DFT (r2SCAN) run on Bi2MgZrO6 (space group R3), at T = 300 K finished: cubic anharmonic force as a percentage of the harmonic force at classical thermal displacements = 15, percent of heat-carrying phonon scattering due to four-phonon processes = 17, percent of lattice heat conduction due to interband phonon tunneling = 20
r2SCAN+rVV10 run on ordered GeTe0.875Se0.125 (space group R3m), at T = 300 K finished: cubic anharmonic force as a percentage of the harmonic force at classical thermal displacements = 22, percent of heat-carrying phonon scattering due to four-phonon processes = 11
r2SCAN+rVV10 run on HgBeTe2 (space group Pmc21), at 300 K finished: cubic anharmonic force as a percentage of the harmonic force at classical thermal displacements = 22, percent of heat-carrying phonon scattering due to four-phonon processes = 22, percent of lattice heat conduction due to interband phonon tunneling = 3
r2SCAN+rVV10 run on CsEr6CI12 (space group R-3), at 300 K finished: cubic anharmonic force as a percentage of the harmonic force at classical thermal displacements = 21, percent of heat-carrying phonon scattering due to four-phonon processes = 13, percent of lattice heat conduction due to interband phonon tunneling = 15
DFT (r2SCAN) run on TlSmW2O8 (space group C2/c), at T = 300 K finished: cubic anharmonic force as a percentage of the harmonic force at classical thermal displacements = 14, percent of heat-carrying phonon scattering due to four-phonon processes = 10, percent of lattice heat conduction due to interband phonon tunneling = 16
DFT (r2SCAN) run on SrTiTeO6 (space group P-31c), at T = 600 K finished: cubic anharmonic force as a percentage of the harmonic force at classical thermal displacements = 19, percent of heat-carrying phonon scattering due to four-phonon processes = 9, percent of lattice heat conduction due to interband phonon tunneling = 15
DFT (r2SCAN) run on CaMgGeO4 olivine, at T = 600 K finished: cubic anharmonic force as a percentage of the harmonic force at classical thermal displacements = 22, percent of heat-carrying phonon scattering due to four-phonon processes = 8, percent of lattice heat conduction due to interband phonon tunneling = 16
DFT (r2SCAN) run on La2N2Se (space group C2/c), at T = 600 K finished: cubic anharmonic force as a percentage of the harmonic force at classical thermal displacements = 23, percent of heat-carrying phonon scattering due to four-phonon processes = 16, percent of lattice heat conduction due to interband phonon tunneling = 14
r2SCAN+rVV10 run on CsAuS3 (space group C2/c), at T = 300 K finished: cubic anharmonic force as a percentage of the harmonic force at classical thermal displacements = 22, percent of heat-carrying phonon scattering due to four-phonon processes = 16, percent of lattice heat conduction due to interband phonon tunneling = 14
DFT (r2SCAN) run on Ti2AlC MAX phase (space group P63/mmc), at T = 600 K finished: cubic anharmonic force as a percentage of the harmonic force at classical thermal displacements = 18, percent of heat-carrying phonon scattering due to four-phonon processes = 23, percent of lattice heat conduction due to interband phonon tunneling = 1
DFT (r2SCAN) run on TiRuIrAl (space group F-43m), at T = 600 K finished: cubic anharmonic force as a percentage of the harmonic force at classical thermal displacements = 13, percent of heat-carrying phonon scattering due to four-phonon processes = 5, percent of lattice heat conduction due to interband phonon tunneling = 1
r2SCAN+rVV10 run on MnThTe3 (space group Cmcm), at T = 300 K finished: cubic anharmonic force as a percentage of the harmonic force at classical thermal displacements = 19, percent of heat-carrying phonon scattering due to four-phonon processes = 16, percent of lattice heat conduction due to interband phonon tunneling = 15
DFT (r2SCAN) run on CsRb3Mg2Pb2 (space group Pm), at T = 300 K finished: cubic anharmonic force as a percentage of the harmonic force at classical thermal displacements = 26, percent of heat-carrying phonon scattering due to four-phonon processes = 16, percent of lattice heat conduction due to interband phonon tunneling = 12
DFT (r2SCAN) run on KCr5S8 (space group C2/m), at T = 600 K finished: cubic anharmonic force as a percentage of the harmonic force at classical thermal displacements = 23, percent of heat-carrying phonon scattering due to four-phonon processes = 25, percent of lattice heat conduction due to interband phonon tunneling = 15
r2SCAN+U run on RbFe(SO4)2 (space group P-3), at T = 300 K finished: cubic anharmonic force as a percentage of the harmonic force at classical thermal displacements = 14
DFT (r2SCAN) run on NaSr2AlP3 (space group C2/m), at T = 300 K finished: cubic anharmonic force as a percentage of the harmonic force at classical thermal displacements = 19, percent of heat-carrying phonon scattering due to four-phonon processes = 11, percent of lattice heat conduction due to interband phonon tunneling = 24
r2SCAN+U run on PbVO3 (space group P4mm), at 600 K finished: cubic anharmonic force as a percentage of the harmonic force at classical thermal displacements = 23, percent of heat-carrying phonon scattering due to four-phonon processes = 16, percent of lattice heat conduction due to interband phonon tunneling = 6
DFT (r2SCAN) run on Cd2OSe (space group Cmc21), at T = 300 K finished: cubic anharmonic force as a percentage of the harmonic force at classical thermal displacements = 25, percent of heat-carrying phonon scattering due to four-phonon processes = 18, percent of lattice heat conduction due to interband phonon tunneling = 8
DFT (r2SCAN) run on aluminum orthotantalate (space group I41/a), at T = 600 K finished: cubic anharmonic force as a percentage of the harmonic force at classical thermal displacements = 16, percent of heat-carrying phonon scattering due to four-phonon processes = 5, percent of lattice heat conduction due to interband phonon tunneling = 17
r2SCAN+rVV10 run on Mg2Al2Se5 (space group P-3m1), at T = 300 K finished: cubic anharmonic force as a percentage of the harmonic force at classical thermal displacements = 20, percent of heat-carrying phonon scattering due to four-phonon processes = 7, percent of lattice heat conduction due to interband phonon tunneling = 2
DFT (r2SCAN) run on Er2(SeO3)3 (space group P-1), at 300 K finished: cubic anharmonic force as a percentage of the harmonic force at classical thermal displacements = 16, percent of heat-carrying phonon scattering due to four-phonon processes = 19, percent of lattice heat conduction due to interband phonon tunneling = 16
DFT (r2SCAN) run on Sr2Cu2TeO6Br2 (space group P21/c), at T = 600 K finished: cubic anharmonic force as a percentage of the harmonic force at classical thermal displacements = 22, percent of heat-carrying phonon scattering due to four-phonon processes = 17, percent of lattice heat conduction due to interband phonon tunneling = 41
DFT (r2SCAN) run on ScSeS (space group P-1), at T = 600 K finished: cubic anharmonic force as a percentage of the harmonic force at classical thermal displacements = 26, percent of heat-carrying phonon scattering due to four-phonon processes = 14, percent of lattice heat conduction due to interband phonon tunneling = 17
r2SCAN+U+rVV10 run on CoTeO4 (space group P2/m), at 300 K finished: cubic anharmonic force as a percentage of the harmonic force at classical thermal displacements = 13, percent of heat-carrying phonon scattering due to four-phonon processes = 7, percent of lattice heat conduction due to interband phonon tunneling = 2